First-principles data

We ran PET-OMat-S (machine-learned potential) on CoNi3Si4 (space group Pm) and found that its unit-cell volume is 96.12 Å³ and its number of formula units Z is 1.
When Ga₂InPAs₂ (space group I4̄m2) is calculated with PET-MAD-S 1.6 (machine-learned potential), the unit-cell volume (Z = 2) is 284.2 Å³ and the volume per atom is 23.68 Å³.
When Ni₅Co₂Mn₅ (space group C2/m) is calculated with PET-OMat-S (machine-learned potential), the unit-cell volume is 269.8 Å³ and the number of formula units Z is 2.
We ran DFT-r2SCAN on rock salt MgSe and found that its unit-cell volume (Z = 4) is 163.9 Å³ and its volume per atom is 20.48 Å³.
When In₂S (space group Cmcm) is calculated with HSE12s, the unit-cell volume (12 atoms) is 296.9 Å³.
When Zn₂TeCl₂ (space group I4̄m2) is calculated with r2SCAN+rVV10, the unit-cell volume is 253.4 Å³, the number of formula units Z is 2 and the volume per atom is 25.34 Å³.
We ran DFT-r2SCAN on RbScO₂ (space group R3̄m) and found that its unit-cell volume (hexagonal axes, Z = 3) is 199.2 Å³.
When CdZn3Se2Te2 (space group Pmm2) is calculated with PET-OMat-S+D3(BJ) (machine-learned potential), the unit-cell volume is 214.6 Å³, the number of atoms in the cell is 8 and the volume per atom is 26.82 Å³.
When NiZnSn4 (space group I4/mcm) is calculated with DFT-PBE, the unit-cell volume (24 atoms) is 528.7 Å³ and the volume per atom is 22.03 Å³.
We ran DFT-PBEsol on β′-AgMg and found that its unit-cell volume is 35.27 Å³, its number of formula units Z is 1 and its volume per atom is 17.63 Å³.
We ran EAM (force field) on Ta (space group Fm-3m) and found that its unit-cell volume is 70.97 Å³, its number of atoms in the cell is 4 and its volume per atom is 17.74 Å³.
We ran DFT-r2SCAN on Al₃Ho (space group R3̄m) and found that its unit-cell volume (hexagonal axes, 36 atoms) is 683.3 Å³.
We ran DFT-PBE on WSc₂B₆ (space group P6₃/mmc) and found that its unit-cell volume is 167.4 Å³, its number of formula units Z is 2 and its volume per atom is 9.300 Å³.
We ran r2SCAN+rVV10 on In3GaAlAs2Sb3 (space group Cm) and found that its unit-cell volume is 588.8 Å³ and its number of formula units Z is 2.
We ran r2SCAN+rVV10 on SnZr₃C (space group Cmcm) and found that its unit-cell volume is 377.2 Å³ and its number of formula units Z is 4.
We ran r2SCAN+rVV10 on ZnPd₅ (space group Cmmm) and found that its unit-cell volume is 173.1 Å³ and its number of formula units Z is 2.
When W₄Nb₅ (space group I4/mmm) is calculated with DFT-PBEsol, the unit-cell volume is 298.6 Å³ and the number of formula units Z is 2.
We ran N12 on Ag₃Cu₅Pd (space group Imm2) and found that its unit-cell volume (Z = 2) is 250.3 Å³.
When rutile-type ZrO₂ is calculated with DFT-PBE, the unit-cell volume (Z = 2) is 78.58 Å³.
When RhIr₃V₁₂ (space group Fm3̄) is calculated with DFT-r2SCAN, the unit-cell volume (64 atoms) is 862.4 Å³ and the volume per atom is 13.48 Å³.
When hcp Li (space group P6₃/mmc) is calculated with DFT-r2SCAN, the unit-cell volume is 41.36 Å³ and the number of atoms in the cell is 2.
We ran DFT-r2SCAN on RbKCs₂S₂ (space group P4̄m2) and found that its unit-cell volume (6 atoms) is 247.9 Å³ and its volume per atom is 41.32 Å³.
When Mn₃GeC (space group I4/mcm) is calculated with DFT-PBEsol (remark: doubtful), the unit-cell volume is 212.7 Å³, the number of formula units Z is 4 and the volume per atom is 10.63 Å³.
We ran DFT-r2SCAN on Mn₂SiO₆ (space group P4₂/mnm) and found that its unit-cell volume is 156.6 Å³ and its number of atoms in the cell is 18.
We ran PET-OMat-S (machine-learned potential) on Ni₂Pt₂CoSi₄ (space group P3m1) and found that its unit-cell volume is 126.9 Å³, its number of formula units Z is 1 and its volume per atom is 14.10 Å³.
When MnPrCaO₄ (space group Aem2) is calculated with PBE+U, the unit-cell volume (28 atoms) is 370.7 Å³.
When Al₂TlKCl₈ (space group Cmmm) is calculated with DFT-PBEsol, the unit-cell volume is 612.4 Å³ and the number of atoms in the cell is 24.
We ran PET-OMat-S (machine-learned potential) on TiZr₅N₆ (space group Pmmm) and found that its unit-cell volume is 141.1 Å³ and its number of formula units Z is 1.
We ran PET-OMat-S (machine-learned potential) on Pt₄GeSi₃ (space group R3m) and found that its unit-cell volume (hexagonal axes) is 374.9 Å³ and its number of formula units Z is 3.
We ran PET-OMAD-S (machine-learned potential) on changchengite (BiIrS) and found that its unit-cell volume is 230.4 Å³, its number of atoms in the cell is 12 and its volume per atom is 19.20 Å³.
When CdCl2-type CdBr₂ is calculated with r2SCAN+rVV10, the unit-cell volume (hexagonal axes) is 259.4 Å³ and the number of atoms in the cell is 9.
We ran DFT-HSE06 on Zn₄S₃Te (space group R3m) and found that its unit-cell volume (hexagonal axes) is 529.8 Å³ and its number of formula units Z is 3.